C14 CaMg2 by r2SCAN0 → unit-cell volume 342.4 Å³, number of atoms in the cell 12